DFT results

r2SCAN gives MgZnSiAl<sub>2</sub> in I4mm, #107 a mean atomic volume of 18 Å3/atom.
HSE06 predicts that half-Heusler TiRhBi has a CBM effective mass of 2.01 m₀.
r2SCAN gives Zr<sub>4</sub>InC<sub>2</sub>P in P-6m2, #187 an Im ε<sub>inter</sub> at ħω = 0.5 eV of 14, an Im ε<sub>inter</sub> at ħω = 0.75 eV of 25, an Im ε<sub>inter</sub> at ħω = 1 eV of 13, an Im ε<sub>inter</sub> at ħω = 1.25 eV of 17, an Im ε<sub>inter</sub> at ħω = 1.5 eV of 21 and an Im ε<sub>inter</sub> at ħω = 2 eV of 17.
HSE06 predicts that BaAg<sub>2</sub>SnTe<sub>3</sub>Se in P1, #1 has a calculated minimum vertical gap between the valence and conduction bands of 0.66 eV, a calculated E<sub>g</sub> (with SOC) of 0.68 eV and a calculated smallest same-k valence-to-conduction gap with SOC of 0.68 eV.
r²SCAN+rVV10 gives C<sub>36</sub>H<sub>30</sub>As<sub>2</sub>N<sub>2</sub>O<sub>4</sub>Pd in P-1, #2 a CBM effective mass of 7.70 m₀.
r2SCAN gives Zr<sub>3</sub>Pd<sub>2</sub>Al<sub>7</sub> in R-3m, #166 a bulk modulus B of 133 GPa.
r²SCAN+U+rVV10 predicts that (VO)2F4·3H2O in C2/c has a largest sphere-integrated spin magnetic moment of 0.73 μ_B, a mean spin-splitting energy over the uppermost 1 eV of the occupied bands of 0.003 eV, an avg. spin splitting (CBM to CBM + 1 eV) of 0.014 eV and an energy difference E<sub>non</sub>-AM − E<sub>AM</sub> between the most stable non-altermagnetic and altermagnetic orders of 0.0 meV per magnetic atom.
r2SCAN predicts that Ti2AuB2 in Cmmm has an average partial charge on titanium by Bader partitioning of 1.49 e, an average partial charge on gold by Bader partitioning of -1.15 e and an average partial charge on boron by Bader partitioning of -0.92 e.
r²SCAN with spin–orbit coupling predicts that CaAuAs in P6<sub>3</sub>/mmc, #194 (remark: The undoped crystal's own electrons and holes change the coefficient by 10 μV/K or more up to 10²⁰ per cm³ at 300 K, up to 10²⁰ at 600 K and up to 10²⁰ at 900 K, and the second set's often at heavier doping and lower temperature too. Those values hang on the overlap, and on giving electrons and holes the same relaxation time. r2SCAN can close a real gap) has a thermoelectric power of the undoped crystal at 300 K of 29 μV/K, a thermoelectric power of the undoped crystal at 600 K of 17 μV/K and a thermoelectric power of the undoped crystal at 900 K of 6 μV/K.
r²SCANh predicts that Hf<sub>7</sub>TiO<sub>16</sub> in P1, #1 has a mean atomic volume of 11 Å3/atom.
r2SCAN gives hexagonal titanium diboride (-1.5% strain applied along the [11-20] axis) a minimum optical phonon frequency ω<sub>min</sub> at the Γ point (imaginary modes negative) of 516.7 1/cm.
r2SCAN gives TiC on 6H-SiC(000-1) a specific interfacial energy of 1.13 J/m².
HSE06 predicts that β-cesium sulfate has a calculated band gap of 7.0 eV.
r2SCAN predicts that SrAg(CO3)2 in C2/c has a density of 3.86 g/cm3.
r²SCAN+rVV10 gives amorphous Hf–Al–O (22.4 at.% Hf, 13.1 at.% Al and 64.5 at.% O) (remark: a learned potential made the glass) an isochoric specific heat capacity from harmonic phonons at 100 K of 0.127 kJ/(kg K), an isochoric specific heat capacity from harmonic phonons at 150 K of 0.197 kJ/(kg K), an isochoric specific heat capacity from harmonic phonons at 200 K of 0.255 kJ/(kg K), an isochoric specific heat capacity from harmonic phonons at 250 K of 0.300 kJ/(kg K), an isochoric specific heat capacity from harmonic phonons at 300 K of 0.334 kJ/(kg K) and an isochoric specific heat capacity from harmonic phonons at 400 K of 0.379 kJ/(kg K).
HSE06 gives amorphous GeSbTeSe (atomic ratio Ge:Sb:Te:Se = 23:22:19.2:35.8) (remark: a learned potential made the glass) a calculated electronic band gap ignoring tail states of 1.593 eV.
r²SCAN+rVV10 predicts that CaNb<sub>2</sub>F<sub>12</sub> in C2, #5 has a second-order elastic constant C<sub>44</sub> of 8.3 GPa, a second-order elastic constant C<sub>55</sub> of 15.6 GPa, a second-order elastic constant C<sub>66</sub> of 10.0 GPa, a second-order elastic constant C<sub>15</sub> of 4.2 GPa, a second-order elastic constant C<sub>25</sub> of -4.1 GPa and a second-order elastic constant C<sub>35</sub> of 0.5 GPa.
r²SCAN+rVV10 predicts that C2H5ClN6PbS in P21/c has an average Bader volume of Pb of 24.4 Å^3, an average Bader volume of C of 5.8 Å^3, an average Bader volume of N of 12.7 Å^3, an average Bader volume of H of 3.5 Å^3, an average Bader volume of S of 28.3 Å^3 and an average Bader volume of Cl of 34.0 Å^3.
r2SCAN predicts that ZrTi<sub>2</sub>SnC in P4/mmm, #123 has a V<sub>zz</sub>(Zr) of -19.6 ×10²¹ V/m², an EFG asymmetry parameter η at the Zr site of 0.03, a magnitude of e²qQ/h at the Zr site of 83.5 MHz, a highest Zr NQR frequency of 25.1 MHz, a V<sub>zz</sub>(Ti) of -11.9 ×10²¹ V/m² and an EFG asymmetry parameter η at the Ti site of 0.34.
r2SCAN predicts that Fr2RaZn3F12 in R-3m has a D(E<sub>F</sub>) with spin-orbit interaction of 0.24 per eV per atom.
r2SCAN predicts that Li<sub>2</sub>AgAuAs<sub>4</sub> in P1, #1 (at the lattice parameters of Li<sub>2</sub>AgAuP<sub>4</sub>) has a calculated band gap of 0.5 eV.
HSE06 with spin–orbit coupling predicts that n-type conduction in bismuth copper oxytelluride in P4/nmm, #129 has a Seebeck coefficient at 900 K and a carrier concentration of 1e+18 cm⁻³ of -47 μV/K, a Seebeck coefficient at 900 K and a carrier concentration of 1e+19 cm⁻³ of -75 μV/K, a Seebeck coefficient at 900 K and a carrier concentration of 1e+20 cm⁻³ of -189 μV/K and a Seebeck coefficient at 900 K and a carrier concentration of 1e+21 cm⁻³ of -99 μV/K.
r2SCAN gives Sc<sub>2</sub>Zr<sub>5</sub>O<sub>13</sub> in R3, #146 a mean atomic volume of 11 Å3/atom.
r²SCAN+rVV10 predicts that R-3 ZnTiO3(0001) on P42/mnm GeO2(101) has a minimum interfacial distance of 2.05 Å.